First-principles data

Y7LaO12 (C2/c, #15), N-on-O substitution, Wyckoff position 8f (0.11, 0.13, 0.76) by r2SCAN with HSE06 band edges => zero-phonon line for electron capture in charge state 0 3.15 eV, d_FC (electron capture, initial charge state 0) 0.99 eV, ⟨ħω⟩ (e⁻ capture, initial q = 0) 50 meV, Huang–Rhys factor (lower bound) for electron capture in the 0 charge state 19.7, photoluminescence peak energy for radiative recombination of a conduction-band electron with the defect in charge state 0 2.15 eV
Cd2TeSe (P-4m2), Te vacancy by r2SCAN+rVV10 with HSE06 band edges (remark: further charges may be stable) => zero-phonon line for electron capture in charge state +1 0.99 eV, ⟨ħω⟩ (e⁻ capture, initial q = +1) 10 meV, classical activation energy for non-radiative electron capture by a centre of charge +1 0.01 eV
FeSbSe (P21/c, #14), P-on-Se substitution by r2SCAN with HSE06 band edges => 0–0 transition energy for hole capture starting from charge state -1 0.74 eV, relaxation energy E_rel (hole capture, initial charge -1) 0.09 eV, peak emission energy E_em for hole capture at charge -1 (if radiative) 0.65 eV, spectral width of the emission at T = 300 K (h⁺ capture, initial q = -1) 0.16 eV
Lu3B5O12 (Pmna, #53), Lu self-interstitial by r2SCAN with HSE06 band edges => 0–0 transition energy for hole capture starting from charge state +2 4.69 eV, relaxation energy E_rel (hole capture, initial charge +2) 1.03 eV, mean phonon energy ħω for hole capture at q = +2 76 meV, lower bound on the Huang–Rhys factor S for hole capture in charge state +2 13.5, classical energy barrier for hole capture by multiphonon emission at charge +2 3.27 eV, peak emission energy E_em for hole capture at charge +2 (if radiative) 3.66 eV
kotoite (trimagnesium diborate), Li-on-Mg substitution, Wyckoff position 2a (0, 0, 0) by r2SCAN with HSE06 band edges (remark: further charges may be stable) => zero-phonon line for electron capture in charge state 0 5.27 eV, d_FC (electron capture, initial charge state 0) 1.28 eV, ⟨ħω⟩ (e⁻ capture, initial q = 0) 94 meV, Huang–Rhys factor (lower bound) for electron capture in the 0 charge state 13.7, classical activation energy for non-radiative electron capture by a centre of charge 0 3.11 eV, photoluminescence peak energy for radiative recombination of a conduction-band electron with the defect in charge state 0 3.99 eV
rhombohedral aluminium trifluoride, vacancy on the F sublattice by HSE06 => 0–0 transition energy for hole capture starting from charge state 0 7.46 eV, relaxation energy E_rel (hole capture, initial charge 0) 2.84 eV, mean phonon energy ħω for hole capture at q = 0 61 meV, lower bound on the Huang–Rhys factor S for hole capture in charge state 0 46.4, classical energy barrier for hole capture by multiphonon emission at charge 0 1.88 eV, peak emission energy E_em for hole capture at charge 0 (if radiative) 4.62 eV
BeCd4S5 (I-4, #82), S-on-Cd antisite defect by r2SCAN with HSE06 band edges (remark: further charges may be stable) => zero-phonon line for electron capture in charge state +1 1.89 eV, d_FC (electron capture, initial charge state +1) 0.57 eV, ⟨ħω⟩ (e⁻ capture, initial q = +1) 25 meV, Huang–Rhys factor (lower bound) for electron capture in the +1 charge state 22.5, classical activation energy for non-radiative electron capture by a centre of charge +1 0.76 eV, photoluminescence peak energy for radiative recombination of a conduction-band electron with the defect in charge state +1 1.32 eV
M-YTaO4 (C2/c), F on O's site, site 8f at 0.16 0.29 0.66 by r2SCAN with HSE06 band edges => 0–0 transition energy for hole capture starting from charge state 0 4.40 eV, relaxation energy E_rel (hole capture, initial charge 0) 1.03 eV, mean phonon energy ħω for hole capture at q = 0 74 meV, lower bound on the Huang–Rhys factor S for hole capture in charge state 0 13.9, classical energy barrier for hole capture by multiphonon emission at charge 0 2.74 eV, peak emission energy E_em for hole capture at charge 0 (if radiative) 3.36 eV
SrMgB2O5 (P21/c), Al on Mg's site by r2SCAN with HSE06 band edges => 0–0 transition energy for hole capture starting from charge state -1 4.99 eV, relaxation energy E_rel (hole capture, initial charge -1) 2.15 eV, mean phonon energy ħω for hole capture at q = -1 99 meV, lower bound on the Huang–Rhys factor S for hole capture in charge state -1 21.8, classical energy barrier for hole capture by multiphonon emission at charge -1 0.94 eV, peak emission energy E_em for hole capture at charge -1 (if radiative) 2.84 eV
InSe3 (P1, #1), vacancy on the Se sublattice, Wyckoff position 1a (0.98, 0.73, 0.35) by r2SCAN+rVV10 with HSE06 band edges (remark: further charges may be stable) => zero-phonon line for electron capture in charge state +1 1.14 eV, d_FC (electron capture, initial charge state +1) 0.64 eV, photoluminescence peak energy for radiative recombination of a conduction-band electron with the defect in charge state +1 0.50 eV, full width at half maximum of the emission band at 300 K for electron capture at charge +1 0.43 eV
K2CdSe2O6 (R-3m, #166), Tb-on-Cd substitution by r2SCAN with HSE06 band edges => 0–0 transition energy for hole capture starting from charge state -1 3.89 eV, relaxation energy E_rel (hole capture, initial charge -1) 1.29 eV, mean phonon energy ħω for hole capture at q = -1 44 meV, lower bound on the Huang–Rhys factor S for hole capture in charge state -1 29.0, classical energy barrier for hole capture by multiphonon emission at charge -1 1.32 eV, peak emission energy E_em for hole capture at charge -1 (if radiative) 2.60 eV
CuBi2SbO6 (P21/c, #14), N-on-O substitution, 4e Wyckoff site, (x, y, z) = (0.36, 0.05, 0.23) by r2SCAN with HSE06 band edges (remark: further charges may be stable) => zero-phonon line for electron capture in charge state 0 2.17 eV, d_FC (electron capture, initial charge state 0) 0.55 eV, ⟨ħω⟩ (e⁻ capture, initial q = 0) 41 meV, Huang–Rhys factor (lower bound) for electron capture in the 0 charge state 13.3, classical activation energy for non-radiative electron capture by a centre of charge 0 1.18 eV, photoluminescence peak energy for radiative recombination of a conduction-band electron with the defect in charge state 0 1.62 eV
3R-moly disulfide, F-on-S substitution, Wyckoff position 3a (0, 0, 0.42) by DD-RSH-CAM => zero-phonon line for electron capture in charge state +1 0.82 eV, d_FC (electron capture, initial charge state +1) 0.30 eV, ⟨ħω⟩ (e⁻ capture, initial q = +1) 16 meV, Huang–Rhys factor (lower bound) for electron capture in the +1 charge state 18.8, classical activation energy for non-radiative electron capture by a centre of charge +1 0.23 eV, photoluminescence peak energy for radiative recombination of a conduction-band electron with the defect in charge state +1 0.52 eV
chalcopyrite silver gallium disulfide (I-42d, #122), N-on-S substitution by r2SCAN with HSE06 band edges => zero-phonon line for electron capture in charge state 0 1.54 eV, d_FC (electron capture, initial charge state 0) 0.17 eV, ⟨ħω⟩ (e⁻ capture, initial q = 0) 42 meV, Huang–Rhys factor (lower bound) for electron capture in the 0 charge state 4.2, classical activation energy for non-radiative electron capture by a centre of charge 0 2.67 eV, photoluminescence peak energy for radiative recombination of a conduction-band electron with the defect in charge state 0 1.37 eV
Mg3CdTe4 (P-4m2), Co on Mg's site, site 2f at 0.5 0.5 0.25 by r2SCAN+rVV10 with HSE06 band edges => 0–0 transition energy for hole capture starting from charge state -1 2.07 eV, relaxation energy E_rel (hole capture, initial charge -1) 0.19 eV, mean phonon energy ħω for hole capture at q = -1 22 meV, lower bound on the Huang–Rhys factor S for hole capture in charge state -1 8.7, classical energy barrier for hole capture by multiphonon emission at charge -1 4.64 eV, peak emission energy E_em for hole capture at charge -1 (if radiative) 1.88 eV
SnS2 (stannic sulfide) (R-3m, #166), Sb-on-Sn substitution, Wyckoff position 3a (0, 0, 0) by r2SCAN+rVV10 with HSE06 band edges => 0–0 transition energy for hole capture starting from charge state 0 1.44 eV, relaxation energy E_rel (hole capture, initial charge 0) 0.36 eV, mean phonon energy ħω for hole capture at q = 0 32 meV, lower bound on the Huang–Rhys factor S for hole capture in charge state 0 11.0, classical energy barrier for hole capture by multiphonon emission at charge 0 0.83 eV, peak emission energy E_em for hole capture at charge 0 (if radiative) 1.08 eV
Sc2Se3 (scandium sesquiselenide) (C2/m, #12), Co-on-Sc substitution, on the 4g position, fractional coordinates 0, 0.33, 0 by r2SCAN with HSE06 band edges => 0–0 transition energy for hole capture starting from charge state -2 1.14 eV, relaxation energy E_rel (hole capture, initial charge -2) 0.40 eV, mean phonon energy ħω for hole capture at q = -2 25 meV, lower bound on the Huang–Rhys factor S for hole capture in charge state -2 15.9, classical energy barrier for hole capture by multiphonon emission at charge -2 0.34 eV, peak emission energy E_em for hole capture at charge -2 (if radiative) 0.74 eV
chalcopyrite cadmium silicon diphosphide, vacancy on the P sublattice by r2SCAN with HSE06 band edges (remark: further charges may be stable) => 0–0 transition energy for hole capture starting from charge state -1 1.07 eV, relaxation energy E_rel (hole capture, initial charge -1) 0.17 eV, mean phonon energy ħω for hole capture at q = -1 33 meV, classical energy barrier for hole capture by multiphonon emission at charge -1 1.20 eV, peak emission energy E_em for hole capture at charge -1 (if radiative) 0.90 eV, spectral width of the emission at T = 300 K (h⁺ capture, initial q = -1) 0.23 eV
Ba2Ge2Te5 (Pna21, #33), Br-on-Te substitution, Wyckoff position 4a (0.08, 0.7, 0.55) by r2SCAN+rVV10 with HSE06 band edges => 0–0 transition energy for hole capture starting from charge state 0 1.09 eV, relaxation energy E_rel (hole capture, initial charge 0) 0.33 eV, mean phonon energy ħω for hole capture at q = 0 12 meV, lower bound on the Huang–Rhys factor S for hole capture in charge state 0 26.9, classical energy barrier for hole capture by multiphonon emission at charge 0 0.43 eV, peak emission energy E_em for hole capture at charge 0 (if radiative) 0.75 eV
YBaKSi2O7 (P21/c, #14), Pr-on-Y substitution by r2SCAN with HSE06 band edges => zero-phonon line for electron capture in charge state +1 5.59 eV, d_FC (electron capture, initial charge state +1) 1.38 eV, ⟨ħω⟩ (e⁻ capture, initial q = +1) 66 meV, Huang–Rhys factor (lower bound) for electron capture in the +1 charge state 20.8, classical activation energy for non-radiative electron capture by a centre of charge +1 3.21 eV, photoluminescence peak energy for radiative recombination of a conduction-band electron with the defect in charge state +1 4.21 eV
MoW2Te2Se4 (P-6m2, #187), vacancy on the Se sublattice, Wyck. 2h, x/a = 1/3, y/b = 2/3, z/c = 0.25 by r2SCAN+rVV10 with HSE06 band edges => 0–0 transition energy for hole capture starting from charge state -1 0.86 eV, relaxation energy E_rel (hole capture, initial charge -1) 0.09 eV, mean phonon energy ħω for hole capture at q = -1 17 meV, lower bound on the Huang–Rhys factor S for hole capture in charge state -1 5.4, classical energy barrier for hole capture by multiphonon emission at charge -1 1.58 eV, peak emission energy E_em for hole capture at charge -1 (if radiative) 0.77 eV
β-zinc diphosphide, Ge-on-P substitution, 4e Wyckoff site, (x, y, z) = (0.08, 0.74, 0.89) by r2SCAN with HSE06 band edges (remark: further charges may be stable) => 0–0 transition energy for hole capture starting from charge state -1 0.97 eV, relaxation energy E_rel (hole capture, initial charge -1) 0.14 eV, mean phonon energy ħω for hole capture at q = -1 30 meV, lower bound on the Huang–Rhys factor S for hole capture in charge state -1 4.8, classical energy barrier for hole capture by multiphonon emission at charge -1 1.21 eV, peak emission energy E_em for hole capture at charge -1 (if radiative) 0.83 eV
KNaS (Pnma), F on S's site by r2SCAN with HSE06 band edges => 0–0 transition energy for hole capture starting from charge state 0 2.89 eV, relaxation energy E_rel (hole capture, initial charge 0) 0.81 eV, mean phonon energy ħω for hole capture at q = 0 26 meV, lower bound on the Huang–Rhys factor S for hole capture in charge state 0 31.1, classical energy barrier for hole capture by multiphonon emission at charge 0 1.34 eV, peak emission energy E_em for hole capture at charge 0 (if radiative) 2.08 eV
PdSeO3 (P21/m), Cl on O's site, site 4f at 0.3 0.54 0.29 by r2SCAN+rVV10 with HSE06 band edges (remark: further charges may be stable) => zero-phonon line for electron capture in charge state +1 1.66 eV, d_FC (electron capture, initial charge state +1) 0.59 eV, ⟨ħω⟩ (e⁻ capture, initial q = +1) 34 meV, Huang–Rhys factor (lower bound) for electron capture in the +1 charge state 17.3, classical activation energy for non-radiative electron capture by a centre of charge +1 0.48 eV, photoluminescence peak energy for radiative recombination of a conduction-band electron with the defect in charge state +1 1.07 eV
ZrHfCa2O6 (P21/c, #14), vanadium-on-Hf substitution by r2SCAN with HSE06 band edges => zero-phonon line for electron capture in charge state +1 3.10 eV, d_FC (electron capture, initial charge state +1) 0.91 eV, ⟨ħω⟩ (e⁻ capture, initial q = +1) 80 meV, Huang–Rhys factor (lower bound) for electron capture in the +1 charge state 11.3, classical activation energy for non-radiative electron capture by a centre of charge +1 1.33 eV, photoluminescence peak energy for radiative recombination of a conduction-band electron with the defect in charge state +1 2.19 eV
stannite SnCdCu2Te4, Cr-on-Sn substitution by r2SCAN+rVV10 with HSE06 band edges => 0–0 transition energy for hole capture starting from charge state -1 0.54 eV, relaxation energy E_rel (hole capture, initial charge -1) 0.09 eV, peak emission energy E_em for hole capture at charge -1 (if radiative) 0.46 eV, spectral width of the emission at T = 300 K (h⁺ capture, initial q = -1) 0.16 eV
Ti3Ca2O8 (C2/m, #12), N-on-O substitution, 4i Wyckoff site with reduced coordinates (0.1, 0, 0.41) by r2SCAN with HSE06 band edges (remark: further charges may be stable) => zero-phonon line for electron capture in charge state 0 2.89 eV, d_FC (electron capture, initial charge state 0) 1.26 eV, ⟨ħω⟩ (e⁻ capture, initial q = 0) 66 meV, Huang–Rhys factor (lower bound) for electron capture in the 0 charge state 19.0, classical activation energy for non-radiative electron capture by a centre of charge 0 0.53 eV, photoluminescence peak energy for radiative recombination of a conduction-band electron with the defect in charge state 0 1.63 eV
CdInSbTe (R3m), Te vacancy by r2SCAN+rVV10 with HSE06 band edges (remark: further charges may be stable) => 0–0 transition energy for hole capture starting from charge state +1 0.53 eV, relaxation energy E_rel (hole capture, initial charge +1) 0.62 eV, mean phonon energy ħω for hole capture at q = +1 8 meV, lower bound on the Huang–Rhys factor S for hole capture in charge state +1 82.4, classical energy barrier for hole capture by multiphonon emission at charge +1 0.00 eV
orthorhombic magnesium silicon nitride (Pna21, #33), N self-interstitial by r2SCAN with HSE06 band edges (remark: further charges may be stable) => zero-phonon line for electron capture in charge state 0 3.02 eV, d_FC (electron capture, initial charge state 0) 0.94 eV, ⟨ħω⟩ (e⁻ capture, initial q = 0) 100 meV, Huang–Rhys factor (lower bound) for electron capture in the 0 charge state 9.4, classical activation energy for non-radiative electron capture by a centre of charge 0 1.16 eV, photoluminescence peak energy for radiative recombination of a conduction-band electron with the defect in charge state 0 2.08 eV
Cd3HgCl8 (R-3m, #166), Cl self-interstitial by r2SCAN+rVV10 with HSE06 band edges => 0–0 transition energy for hole capture starting from charge state -1 2.03 eV, classical energy barrier for hole capture by multiphonon emission at charge -1 0.15 eV
chalcopyrite zinc germanium diphosphide (I-42d, #122), Ge-on-Zn antisite defect by r2SCAN with HSE06 band edges => 0–0 transition energy for hole capture starting from charge state +1 1.09 eV, relaxation energy E_rel (hole capture, initial charge +1) 0.28 eV, mean phonon energy ħω for hole capture at q = +1 34 meV, lower bound on the Huang–Rhys factor S for hole capture in charge state +1 8.1, classical energy barrier for hole capture by multiphonon emission at charge +1 0.60 eV, peak emission energy E_em for hole capture at charge +1 (if radiative) 0.81 eV
Mg2SiO4 (dimagnesium silicate) (P-3m1, #164), vacancy on the O sublattice, 6i Wyckoff site with reduced coordinates (0.19, 0.81, 0.22) by r2SCAN with HSE06 band edges (remark: further charges may be stable) => 0–0 transition energy for hole capture starting from charge state 0 3.40 eV, relaxation energy E_rel (hole capture, initial charge 0) 1.48 eV, mean phonon energy ħω for hole capture at q = 0 74 meV, lower bound on the Huang–Rhys factor S for hole capture in charge state 0 20.0, classical energy barrier for hole capture by multiphonon emission at charge 0 0.62 eV, peak emission energy E_em for hole capture at charge 0 (if radiative) 1.92 eV